{"compound": "NiVP", "space_group": "P-62m", "system": "temperature: 1600", "method": "PET-OMat", "mean CLTE, 300 K to 1600 K (MD, universal potential) [×10⁻⁶ K⁻¹]": 14.1, "thermal expansion anisotropy (max − min over the cell axes) from 300 K to 1600 K in MD with a universal interatomic potential [×10⁻⁶ K⁻¹]": 8.1}
{"compound": "Os4YLaP4", "space_group": "P4/mmm", "system": "temperature: 1600", "method": "PET-MAD", "mean CLTE, 300 K to 1600 K (MD, universal potential) [×10⁻⁶ K⁻¹]": 10.7, "thermal expansion anisotropy (max − min over the cell axes) from 300 K to 1600 K in MD with a universal interatomic potential [×10⁻⁶ K⁻¹]": 10.3}
{"compound": "W3Nb", "space_group": "Fm-3m", "system": "temperature: 1600", "method": "PET-MAD", "mean CLTE, 300 K to 1600 K (MD, universal potential) [×10⁻⁶ K⁻¹]": 5.6, "thermal expansion anisotropy (max − min over the cell axes) from 300 K to 1600 K in MD with a universal interatomic potential [×10⁻⁶ K⁻¹]": 0.0}